Calculated properties

Mg2Na3O6Ta (C2/m, No. 12) was studied in r2SCAN, where its shortest Ta–O bond length equals 2.00 Å, its shortest Mg–O bond length equals 2.12 Å and its shortest Na–O bond length equals 2.35 Å.
Within r2SCAN, Ca2Mn2Ni15 (R-3m) is found to have a Ni–Ni nearest-neighbor distance of 2.37 Å, a shortest Mn–Ni bond length of 2.51 Å and a shortest Ca–Ni bond length of 2.95 Å.
Ir3Ru3V2 (P-6m2, No. 187) was studied in r2SCAN, where its shortest V–Ru bond length equals 2.64 Å and its shortest V–Ir bond length equals 2.65 Å.
Within r2SCAN, Ga4La2Y3 (P2_1/c, No. 14) is found to have a Ga–Ga nearest-neighbor distance of 2.63 Å, a shortest Y–Ga bond length of 2.99 Å and a shortest La–Ga bond length of 3.19 Å.
Within r2SCAN, AmB2O6Sc (R-3, No. 148) is found to have a shortest B–O bond length of 1.38 Å, a shortest Sc–O bond length of 2.11 Å and a shortest Am–O bond length of 2.40 Å.
LaSc6Y (P-6m2, No. 187) was studied in r2SCAN, where its Sc–Sc nearest-neighbor distance equals 3.31 Å, its shortest Y–Sc bond length equals 3.39 Å and its shortest La–Sc bond length equals 3.40 Å.
C4H10BaN8O6 (P-1, No. 2) was studied in r²SCAN+rVV10, where its shortest O–H bond length equals 0.97 Å, its shortest C–H bond length equals 1.08 Å, its shortest C–O bond length equals 1.25 Å, its N–N nearest-neighbor distance equals 1.25 Å, its shortest C–N bond length equals 1.30 Å and its shortest Ba–O bond length equals 2.70 Å.
Within r2SCAN, SrNi5Sn3 (Cmcm) is found to have a Ni–Ni nearest-neighbor distance of 2.46 Å, a shortest Ni–Sn bond length of 2.48 Å and a shortest Sr–Sn bond length of 3.38 Å.
Within r²SCAN+rVV10, FI5PaRb2 (I4mm, No. 107) is found to have a shortest Pa–F bond length of 2.06 Å, a shortest Pa–I bond length of 2.98 Å and a shortest Rb–I bond length of 4.00 Å.
Within r2SCAN, HgNiO (Cmmm, No. 65) is found to have a shortest Ni–O bond length of 1.90 Å and a Hg–Hg nearest-neighbor distance of 2.78 Å.
B2F2O3Pb (P31m, No. 157) was studied in r2SCAN, where its shortest B–F bond length equals 1.46 Å, its shortest B–O bond length equals 1.46 Å and its shortest Pb–O bond length equals 2.41 Å.
Li3NbO4 (P2/c) was studied in r2SCAN, where its shortest Nb–O bond length equals 1.88 Å and its shortest Li–O bond length equals 2.06 Å.
Within r²SCAN+U, perovskite MnNdO3 is found to have a shortest Mn–O bond length of 1.92 Å and a shortest Nd–O bond length of 2.37 Å.
Within r²SCAN+rVV10, Ga2I8Pd (C2/m, No. 12) is found to have a shortest Ga–I bond length of 2.49 Å and a shortest Pd–I bond length of 2.64 Å.
Within r2SCAN, MgPdGa6 (C2/m) is found to have a shortest Pd–Ga bond length of 2.57 Å, a Ga–Ga nearest-neighbor distance of 2.58 Å and a shortest Mg–Pd bond length of 2.78 Å.
Within r2SCAN, Ag3BeF5 (I4/mcm, No. 140) is found to have a shortest Be–F bond length of 1.55 Å and a shortest Ag–F bond length of 2.38 Å.
ErK3Nd2O6 (C2/m, No. 12) was studied in r2SCAN, where its shortest Er–O bond length equals 2.29 Å, its shortest Nd–O bond length equals 2.41 Å and its shortest K–O bond length equals 2.77 Å.
Ru4Ti3Zr (Pmmm, No. 47) was studied in r2SCAN, where its shortest Ti–Ru bond length equals 2.63 Å and its shortest Zr–Ru bond length equals 2.70 Å.
Within r²SCAN+U, CdCr2O8Tb (I-4m2, No. 119) is found to have a shortest Cr–O bond length of 1.65 Å, a shortest Tb–O bond length of 2.29 Å and a shortest Cd–O bond length of 2.34 Å.
Within r2SCAN, MgTiZn2 (P4/mmm, No. 123) is found to have a shortest Ti–Zn bond length of 2.77 Å and a shortest Mg–Zn bond length of 2.81 Å.
As2MnW (Pmn2_1, No. 31) was studied in r2SCAN, where its shortest Mn–As bond length equals 2.48 Å and its shortest W–As bond length equals 2.48 Å.
BaGe2In2 (I4/mmm, No. 139) was studied in r2SCAN, where its shortest In–Ge bond length equals 2.81 Å and its shortest Ba–Ge bond length equals 3.67 Å.
Ta4SeS (P4mm) was studied in r²SCAN+rVV10, where its shortest Ta–S bond length equals 2.54 Å, its shortest Ta–Se bond length equals 2.66 Å and its Ta–Ta nearest-neighbor distance equals 2.81 Å.
Er5NiPb3 (P6_3/mcm, No. 193) was studied in r2SCAN, where its shortest Er–Ni bond length equals 2.70 Å and its shortest Er–Pb bond length equals 3.14 Å.